Computed values

Calculations on Ba2CdAsP in Cmc21 with strained cells' levels (r²SCAN, without spin-orbit coupling) yield a deformation potential constant E_1 for electrons of 0.8 eV.

Calculations on trigonal PtS2 (platinum disulfide) in P-3m1 with strained cells' levels (r²SCAN, without spin-orbit coupling) yield a deformation potential constant E_1 for electrons of 2.0 eV.